* rhombohedral AgBiP$_{2}$Se$_{6}$ (R-3): r²SCAN+D4 formation energy -0.24 eV atom⁻¹
* cubic TiMoBe$_{4}$ (F-43m): r²SCAN formation energy -0.25 eV atom⁻¹
* rhombohedral SrUO$_{4}$ (R-3m): r²SCAN+rVV10 formation energy -3.50 eV atom⁻¹; vs measured: formation enthalpy = -1989.6 kJ/mol (α, 298.15 K, solution calorimetry)
* KTcCuH9 (Amm2): PBE formation energy -0.09 eV atom⁻¹
* tetragonal ZrTi$_{2}$HfN$_{4}$ (P4mm): r²SCAN formation energy -1.89 eV atom⁻¹
* rhombohedral Na$_{2}$Ba(CO$_{3}$)$_{2}$ (R-3): r²SCAN+rVV10 formation energy -2.12 eV atom⁻¹
* rhombohedral CaLuRh$_{3}$Si (R-3m): r²SCAN formation energy -0.88 eV atom⁻¹
* monoclinic TlRuBrF$_{5}$ (P2$_{1}$/m): r²SCAN+rVV10 formation energy -1.80 eV atom⁻¹